## HgIBr (space group Cmc21)
r²SCAN+rVV10 results
cell volume V: 429.8 Å³
number of formula units Z: 4

## Ba₄Sr₃MgSn₄ (space group Pm, No. 6)
DFT (PBEsol) results
unit cell volume (12 atoms): 450.8 Å³
volume per atom: 37.57 Å³

## Sc₂Au₃P₄ (space group P1̄, No. 2)
r²SCAN+rVV10 results
conventional cell volume (Z = 8): 1405 Å³

## V₂AlC (space group R3m, No. 160)
PET-OMat-S (machine-learned potential) results
cell volume (hexagonal axes): 144.4 Å³
number of atoms in the cell: 12